Calculated properties

Compound & Space group & Case & Method & Remark & Result \\
\hline
sodium indium gallium oxide Na4In3GaO8 & R-3m & - & r²SCAN & - & electrons per atom (filled shells, In 5s) 0.6; band centre from the valence band top (filled shells, In 5s) -4.24 eV; electrons per atom (filled shells, In 5p) 0.8; band centre from the valence band top (filled shells, In 5p) -2.58 eV; electrons per atom (filled shells, Ga 4s) 0.6; band centre from the valence band top (filled shells, Ga 4s) -4.82 eV \\
Pt-Zn compound Pt5Zn3 & R-3m & - & GGA-PBEsol & - & lowest optical phonon at the zone centre (negative if imaginary) 41.84 cm⁻¹; resistivity from phonons at 300 K (in the basal plane) 7.900 μΩ cm; resistivity from phonons at 300 K (along c) 28.57 μΩ cm; electron-phonon coupling constant λ 0.258; electrons' mean free path at 300 K 12.04 nm \\
InSbTe3 & Pnma & - & r²SCAN+rVV10 & - & layer electron affinity 4.22 eV; layer thickness between outermost nuclei 5.74 Å; layer spacing in the crystal 7.29 Å; shortest contact between layers 3.78 Å \\
B2 RuAl & Pm-3m & -3% uniaxial strain along [111] & GGA-PBEsol & without LO-TO splitting & highest zone-center phonon 369 cm-1 \\
lithium iridium lead oxide LiIrPb2O6 & R3 & - & vdW-DF3-opt1 & - & density of states within about 0.2 eV of the Fermi level 0.492 states/eV per atom \\
Y2C3N6 & C2/m & at 600 K & r²SCAN & - & lattice thermal conductivity (a) 3.3 W/(m K); lattice thermal conductivity (b) 3.5 W/(m K); lattice thermal conductivity (c) 6.3 W/(m K) \\
Y2NiOs3 & P63/mmc & - & r²SCAN & - & magnetic moment 0.00 μB/atom \\
zinc scandium gallium oxide ZnScGaO4 & R3m & - & r²SCAN & - & electronic permittivity 4.04; ionic permittivity 10.4; refractive index 2.01; birefringence 0.030; reflectance below the gap 0.113; electronic polarisability 9.48 Å³ per formula unit \\